Calculated properties

CuSbS<sub>3</sub> (space group R-3) by HSE06+SOC -> intrinsic Seebeck coefficient at 600 K -348 μV/K, intrinsic Seebeck coefficient at 900 K -144 μV/K
Li<sub>4</sub>RhH<sub>5</sub> (lithium rhodium hydride) (space group I4/mmm) by r²SCAN+SOC (remark: The undoped crystal's own electrons and holes change the coefficient by 10 μV/K or more up to 10²¹ per cm³ at 300 K, up to 10²¹ at 600 K and up to 10²¹ at 900 K, and the second set's often at heavier doping and lower temperature too. Those values, of which some even have their sign reversed, hang on the overlap, and on giving electrons and holes the same relaxation time. r2SCAN can close a real gap) -> intrinsic Seebeck coefficient at 300 K -1 μV/K, intrinsic Seebeck coefficient at 600 K -1 μV/K, intrinsic Seebeck coefficient at 900 K -2 μV/K
SrAg<sub>2</sub>Te<sub>2</sub> (strontium silver telluride) (space group P-3m1) by HSE06+SOC -> intrinsic a-axis thermopower at 900 K -435 μV/K, intrinsic c-axis thermopower at 900 K -472 μV/K
MgSn<sub>2</sub>O<sub>3</sub> (magnesium tin oxide) (space group Pnma) by r²SCAN+SOC -> intrinsic a-axis thermopower at 600 K -124 μV/K, intrinsic a-axis thermopower at 900 K -78 μV/K, thermoelectric power of the undoped crystal parallel to the b axis at 600 K -790 μV/K, thermoelectric power of the undoped crystal parallel to the b axis at 900 K -527 μV/K
ordered CdGe<sub>0.5</sub>Si<sub>0.5</sub>As<sub>2</sub> (space group I-4) by r²SCAN+SOC (remark: The undoped crystal's own electrons and holes change the coefficient by 10 μV/K or more up to 10¹⁸ per cm³ at 900 K, and the second set's often at heavier doping and lower temperature too. Those values hang on the gap, and on giving electrons and holes the same relaxation time. r2SCAN usually makes a gap too narrow. HSE06 gives these bands a gap of 1.01 eV) -> intrinsic Seebeck coefficient at 600 K -364 μV/K, intrinsic Seebeck coefficient at 900 K -250 μV/K
Al<sub>3</sub>CuP<sub>2</sub>Se<sub>2</sub> (space group P-4m2) by r²SCAN+SOC (remark: The undoped crystal's own electrons and holes change the coefficient by 10 μV/K or more up to 10¹⁸ per cm³ at 900 K, and the second set's often at heavier doping and lower temperature too. Those values hang on the gap, and on giving electrons and holes the same relaxation time. r2SCAN usually makes a gap too narrow. HSE06 gives these bands a gap of 1.87 eV) -> intrinsic a-axis thermopower at 600 K -555 μV/K, intrinsic a-axis thermopower at 900 K -380 μV/K, intrinsic c-axis thermopower at 600 K -760 μV/K, intrinsic c-axis thermopower at 900 K -672 μV/K
W3Te2Se4 (space group P-6m2) by HSE06+SOC -> intrinsic Seebeck coefficient at 600 K -282 μV/K, intrinsic Seebeck coefficient at 900 K -268 μV/K
ordered Hg<sub>0.5</sub>Cd<sub>0.25</sub>Zn<sub>0.25</sub>S (space group I-42m) by HSE06+SOC -> intrinsic Seebeck coefficient at 900 K -502 μV/K
ScNiP (space group Pnma) by r²SCAN+SOC (remark: The undoped crystal's own electrons and holes change the coefficient by 10 μV/K or more up to 10²⁰ per cm³ at 300 K, up to 10²⁰ at 600 K and up to 10²¹ at 900 K, and the second set's often at heavier doping and lower temperature too. Those values, of which some even have their sign reversed, hang on the overlap, and on giving electrons and holes the same relaxation time. r2SCAN can close a real gap. HSE06 gives these bands no gap) -> intrinsic a-axis thermopower at 300 K -3 μV/K, intrinsic a-axis thermopower at 600 K -28 μV/K, intrinsic a-axis thermopower at 900 K -37 μV/K, thermoelectric power of the undoped crystal parallel to the b axis at 300 K -21 μV/K, thermoelectric power of the undoped crystal parallel to the b axis at 600 K -8 μV/K, thermoelectric power of the undoped crystal parallel to the b axis at 900 K -10 μV/K
LaCoC<sub>2</sub> (lanthanum cobalt carbide) (space group Cc) by r²SCAN+SOC (remark: The undoped crystal's own electrons and holes change the coefficient by 10 μV/K or more up to 10²⁰ per cm³ at 300 K, up to 10²¹ at 600 K and up to 10²¹ at 900 K, and the second set's often at heavier doping and lower temperature too. Those values, of which some even have their sign reversed, hang on the gap, and on giving electrons and holes the same relaxation time. r2SCAN usually makes a gap too narrow. HSE06 gives these bands a gap of 0.31 eV) -> intrinsic Seebeck coefficient at 300 K -10 μV/K, intrinsic Seebeck coefficient at 600 K -28 μV/K, intrinsic Seebeck coefficient at 900 K -33 μV/K
In<sub>5</sub>CuSe<sub>4</sub>S<sub>4</sub> (space group P-42m) by r²SCAN+SOC (remark: The undoped crystal's own electrons and holes change the coefficient by 10 μV/K or more up to 10¹⁹ per cm³ at 600 K and up to 10²⁰ at 900 K, and the second set's often at heavier doping and lower temperature too. Those values, of which some even have their sign reversed, hang on the gap, and on giving electrons and holes the same relaxation time. r2SCAN usually makes a gap too narrow. HSE06 gives these bands a gap of 1.34 eV; The holes are so heavy that they may hop rather than move in bands, which the calculation assumes) -> intrinsic Seebeck coefficient at 600 K -444 μV/K, intrinsic Seebeck coefficient at 900 K -294 μV/K
ordered Hg<sub>0.5</sub>Cd<sub>0.5</sub>Se (space group Cm) by HSE06+SOC -> intrinsic Seebeck coefficient along the direction of highest electrical conductivity at 300 K -735 μV/K, intrinsic Seebeck coefficient along the direction of highest electrical conductivity at 600 K -359 μV/K, intrinsic Seebeck coefficient along the direction of highest electrical conductivity at 900 K -233 μV/K, thermopower S at 300 K (undoped, direction of second-highest electrical conductivity) -743 μV/K, thermopower S at 600 K (undoped, direction of second-highest electrical conductivity) -361 μV/K, thermopower S at 900 K (undoped, direction of second-highest electrical conductivity) -238 μV/K
PtOF2 (space group Pca21) by r²SCAN+SOC (remark: The undoped crystal's own electrons and holes change the coefficient by 10 μV/K or more up to 10¹⁸ per cm³ at 600 K and up to 10²⁰ at 900 K, and the second set's often at heavier doping and lower temperature too. Those values, of which some even have their sign reversed, hang on the gap, and on giving electrons and holes the same relaxation time. r2SCAN usually makes a gap too narrow. HSE06 gives these bands a gap of 2.24 eV; The holes are so heavy that they may hop rather than move in bands, which the calculation assumes) -> intrinsic a-axis thermopower at 600 K -503 μV/K, intrinsic a-axis thermopower at 900 K -389 μV/K, thermoelectric power of the undoped crystal parallel to the b axis at 600 K -652 μV/K, thermoelectric power of the undoped crystal parallel to the b axis at 900 K -429 μV/K, intrinsic c-axis thermopower at 600 K -360 μV/K, intrinsic c-axis thermopower at 900 K -339 μV/K
ordered CuInSe<sub>0.5</sub>S<sub>1.5</sub> (space group C2) by HSE06+SOC -> intrinsic Seebeck coefficient at 600 K -607 μV/K, intrinsic Seebeck coefficient at 900 K -383 μV/K
PbTi<sub>2</sub>O<sub>6</sub> (lead titanium oxide) (space group C2/m) by r²SCAN+SOC (remark: The undoped crystal's own electrons and holes change the coefficient by 10 μV/K or more up to 10¹⁸ per cm³ at 900 K, and the second set's often at heavier doping and lower temperature too. Those values hang on the gap, and on giving electrons and holes the same relaxation time. r2SCAN usually makes a gap too narrow. HSE06 gives these bands a gap of 2.24 eV) -> intrinsic Seebeck coefficient along the direction of highest electrical conductivity at 900 K -483 μV/K, thermopower S at 900 K (undoped, direction of second-highest electrical conductivity) -468 μV/K, zero-doping Seebeck coefficient at 900 K in the third most conductive principal direction -194 μV/K
SbSe<sub>2</sub> (space group C2/m) by HSE06+SOC -> intrinsic Seebeck coefficient along the direction of highest electrical conductivity at 600 K -656 μV/K, intrinsic Seebeck coefficient along the direction of highest electrical conductivity at 900 K -494 μV/K, thermopower S at 600 K (undoped, direction of second-highest electrical conductivity) 246 μV/K, thermopower S at 900 K (undoped, direction of second-highest electrical conductivity) 236 μV/K, zero-doping Seebeck coefficient at 600 K in the third most conductive principal direction 31 μV/K, zero-doping Seebeck coefficient at 900 K in the third most conductive principal direction 43 μV/K